the niobium telluride NbTe2 (space group P63mc) was studied in Meep, on r2SCAN, where its wire-grid ER (365 nm) equals 44.0 dB and its optical transmittance of the wire grid at a wavelength of 365 nm equals 59 %.